Computed values

HSE06 gives tantalum titanium silicide (TaTiSi₄) in P2/c, monoclinic ((100) plane strained biaxially by +1.5%, remaining dimensions unchanged) a density of states within about 0.4 eV of the Fermi level of 0.236 states/eV per atom, an energy relative to the unstrained cell of 8.176 meV/atom and a mean in-plane stress, positive in tension of 5.957 GPa.

PBEsol gives antiperovskite Sc3InN in Pm-3m a density of states within about 0.4 eV of the Fermi level of 0.452 states/eV per atom.

PBEsol predicts that calcium iron iridium oxide (Ca₂FeIrO₆) in C2/m, monoclinic (remark: not the ground state) has a density of states within about 0.4 eV of the Fermi level of 0.602 states/eV per atom, a spin polarisation near the Fermi level of -31.66 % and a largest spin moment on one atom of 1.960 μB.

rVV10 predicts that As substituting for Te (site 1 of 2) in SnHf₄Se₈Te₂ in P3m1, trigonal (1-in-6 replacement) has a density of states within about 0.4 eV of the Fermi level of 0.182 states/eV per atom.

PBEsol+SOC gives intermetallic MnFe₂Al₄ in R3̄m, rhombohedral (remark: doubtful) a density of states within about 0.4 eV of the Fermi level of 0.454 states/eV per atom, a largest spin moment on one atom of 2.790 μB and a largest orbital moment on one atom, in size of 0.036 μB.

PBEsol predicts that intermetallic MnInSn in Pmmm, orthorhombic has a density of states within about 0.4 eV of the Fermi level of 0.672 states/eV per atom, a shear modulus (Hill average) of 38.39 GPa, a Young's modulus (Hill average) of 97.28 GPa, a highest zone-centre vibration of the computed cell of 238.2 cm⁻¹, a largest spin moment on one atom of 2.601 μB and a Poisson's ratio (Hill average) of 0.267.

rMS-RPBEl predicts that intermetallic Hf₂TaCo₉ in R3̄m, rhombohedral (under biaxial strain of +0.75% in the (0001) plane) has a density of states within about 0.4 eV of the Fermi level of 1.347 states/eV per atom.

HSE06 gives a neutral Ag-on-Cu antisite (next to 6 Ag and 6 Cu) in intermetallic Ag₂Cu₃ in P4₂/m, tetragonal (30-site supercell) a density of states within about 0.4 eV of the Fermi level of 0.226 states/eV per atom.

MS-PBEl gives intermetallic Ti₂TaNbBi₂ in P2₁/m, monoclinic (2:2 superlattice) (remark: doubtful: the average over energy may be far from the value at the Fermi level itself, and can even change the other way) a density of states within about 0.4 eV of the Fermi level of 0.687 states/eV per atom.

OFR2 gives a neutral missing P atom in barium zinc gallium phosphide (BaZn₂GaP) in I4mm, tetragonal (25-site supercell) a density of states within about 0.4 eV of the Fermi level of 0.275 states/eV per atom.

PBEsol predicts that intermetallic RuRhCo in I4mm, tetragonal has a density of states within about 0.4 eV of the Fermi level of 1.315 states/eV per atom, a spin polarisation near the Fermi level of -2.47 % and a largest spin moment on one atom of 0.871 μB.

mBEEF gives Pb substituting for Ti in gamma-CuTi-type AgTi (1-in-16 replacement) a density of states within about 0.4 eV of the Fermi level of 0.552 states/eV per atom.

rVV10 gives Si substituting for Se (site 3 of 4) in 6R-tantalum(IV) selenide (1-in-16 replacement) a density of states within about 0.4 eV of the Fermi level of 0.506 states/eV per atom.

LDA predicts that scandium gallium sulfide (Sc₂GaS) in C2/m, monoclinic has a density of states within about 0.4 eV of the Fermi level of 0.429 states/eV per atom.

MVS gives intermetallic Au₇Ag₂In₂ in C2/m, monoclinic a density of states within about 0.4 eV of the Fermi level of 0.274 states/eV per atom.

BEEF-vdW gives intermetallic HfZrCo₂Cd in C2, monoclinic a density of states within about 0.4 eV of the Fermi level of 0.940 states/eV per atom.

r2SCAN predicts that a neutral missing Si atom (10-fold site) in titanium tantalum nickel silicide (TiTaNi₂Si₂) in Amm2, orthorhombic (24-site supercell) has a density of states within about 0.4 eV of the Fermi level of 0.606 states/eV per atom.

r2SCAN gives Au substituting for Cu in intermetallic MgCu₂In in P6₃/mmc, hexagonal (1-in-12 replacement) a density of states within about 0.4 eV of the Fermi level of 0.265 states/eV per atom.

r2SCAN gives Zn substituting for Cu in orthorhombic Cu2GeSe3 in Imm2 (25% Zn) a density of states within about 0.4 eV of the Fermi level of 0.149 states/eV per atom.

r2SCAN predicts that silver bismuth fluoride (AgBi₂F₈) in C2/m, monoclinic (at p = 15 GPa) has a density of states within about 0.4 eV of the Fermi level of 0.516 states/eV per atom.

r²SCAN+rVV10 gives MgNi2In in P4/mmm a density of states within about 0.4 eV of the Fermi level of 0.539 states/eV per atom.

r²SCAN+SOC gives a neutral C-on-N antisite (site 4 of 5) in TiHf₅CN₅ in Pm, monoclinic (24-site supercell) a density of states within about 0.4 eV of the Fermi level of 0.283 states/eV per atom.

r2SCAN predicts that intermetallic Nb₃MoAl₄ in Pmm2, orthorhombic has a density of states within about 0.4 eV of the Fermi level of 0.666 states/eV per atom.

HSE06 gives CaRhSi in P4/nmm a density of states within about 0.4 eV of the Fermi level of 0.370 states/eV per atom.